Crystal, Space group, Method, Remark, Result
C₁₆H₂₄N₆O₆S₂, P1̄, r2SCAN+rVV10, -, unit cell volume (54 atoms) 494.1 Å³
TiNi4, I4/m, MACE-MPA-0 (machine-learned potential), -, cell volume V 116.8 Å³; number of atoms in the cell 10; volume per atom 11.68 Å³
FrAgF₅, C2/m, r2SCAN, -, cell volume 260.1 Å³; number of formula units Z 2
ordered ZnS₀.₅Te₀.₅, P3m1, Stillinger-Weber (force field), -, cell volume (4 atoms) 97.13 Å³
Cr₃MoO₁₂, P4, PET-MAD-S 1.6 (machine-learned potential), doubtful: it relaxed to a cell whose proportions differ from the given one's by over 8%, volume of the conventional unit cell (16 atoms) 208.9 Å³; volume per atom 13.06 Å³
TiPd₅P, P4/mmm, HSE06, -, cell volume V 103.6 Å³; number of atoms in the cell 7; volume per atom 14.80 Å³
Au₂Pb, Fd3̄m, EAM (force field), -, unit cell volume (Z = 8) 506.3 Å³
hcp Mg, P63/mmc, MACE-MPA-0 (machine-learned potential), -, unit cell volume 45.51 Å³; number of atoms in the cell 2